compound  symmetry  method  remark  result
Pb$_2$Se$_3$  R$\bar{3}$m, No. 166  LDA  -  unit-cell volume (hexagonal axes) 383.4 Å³; number of atoms in the cell 15
Sc2SbSe  P4/mmm  r2SCAN  -  unit-cell volume (Z = 1) 92.31 Å³
GeS (germanium monosulfide)  R$\bar{3}$m, No. 166  LDA  -  unit-cell volume (hexagonal axes) 238.4 Å³; number of atoms in the cell 12
AgLiMgTe$_2$  I$\bar{4}$m2, No. 119  PBEsol  -  unit-cell volume 268.1 Å³; number of atoms in the cell 10; volume per atom 26.81 Å³
α-germanium monotelluride  R3m, No. 160  PET-MAD-S 1.6 (machine-learned potential)  -  unit-cell volume (hexagonal axes) 167.1 Å³; number of formula units Z 3; volume per atom 27.85 Å³
CuGaO$_2$ (copper gallium oxide)  P3m1, No. 156  PBE  -  unit-cell volume 49.87 Å³; number of formula units Z 1
Al$_2$PSb  R$\bar{3}$m, No. 166  PBE  -  unit-cell volume (hexagonal axes) 238.7 Å³; number of formula units Z 3
MnCN$_2$ (manganese carbodiimide)  P6$_3$/mmc, No. 194  SevenNet-l3i5 (machine-learned potential)  not the ground state  unit-cell volume (Z = 2) 94.15 Å³
BaCa$_2$Cu  P4/mmm, No. 123  r2SCAN  -  unit-cell volume (Z = 1) 142.7 Å³
Li2LaAlO4  I-42m  optB88-vdW  -  unit-cell volume (16 atoms) 184.2 Å³
Ir$_2$Ni$_3$RuSi$_3$  Amm2, No. 38  PBEsol  -  unit-cell volume (18 atoms) 215.0 Å³; volume per atom 11.94 Å³
AuPd$_3$Sb$_6$Sn$_2$  R$\bar{3}$, No. 148  PBEsol  -  unit-cell volume (hexagonal axes, Z = 3) 830.0 Å³
Ga$_2$N$_2$V$_5$Zr  Amm2, No. 38  HSE06  -  unit-cell volume 247.8 Å³; number of atoms in the cell 20; volume per atom 12.39 Å³
PtSi$_2$Ti$_2$  Immm, No. 71  r2SCAN  -  unit-cell volume 149.4 Å³; number of formula units Z 2; volume per atom 14.94 Å³
C$_4$Sn$_3$Zr  P$\bar{4}$3m, No. 215  SevenNet-0 (machine-learned potential)  -  unit-cell volume 131.8 Å³; number of atoms in the cell 8; volume per atom 16.48 Å³
Ge$_{13}$Si  R3m, No. 160  PBEsol  -  unit-cell volume (hexagonal axes) 949.1 Å³; number of atoms in the cell 42
CoPtRu5Ta5  Imm2, No. 44  PBEsol  -  unit-cell volume (Z = 2) 360.1 Å³
GeRu  Pm$\bar{3}$m, No. 221  PBEsol  -  unit-cell volume (2 atoms) 27.12 Å³
InN$_4$Sc$_2$Y  P2/m, No. 10  r2SCAN  -  unit-cell volume (Z = 1) 100.6 Å³
ErSi$_3$W  P6$_3$/mmc, No. 194  r2SCAN  -  unit-cell volume (Z = 2) 172.1 Å³; volume per atom 17.21 Å³
MnIn12  Im-3  r2SCAN  -  unit-cell volume (26 atoms) 646.9 Å³; volume per atom 24.88 Å³
TiTe (titanium monotelluride)  I4$_1$md, No. 109  r2SCAN  -  unit-cell volume 170.0 Å³; number of formula units Z 4
Ti5NbAl2C4  P3m1  PET-OMAD-S (machine-learned potential)  -  unit-cell volume (12 atoms) 150.5 Å³
CaMg$_2$NP  P4/mmm, No. 123  MS2  -  unit-cell volume 82.16 Å³; number of formula units Z 1; volume per atom 16.43 Å³